Simulation summary

r²SCAN predicts that a pair made of a zirconium substitutional on hafnium and a lithium interstitial defect (Zr_Hf–Li_i) in monoclinic HfO2 [No. 14] has a pairing energy for (Zr_Hf-Li_i)^{•} from Zr_Hf^{×} + Li_i^{•} (positive if bound) of 0.01 eV.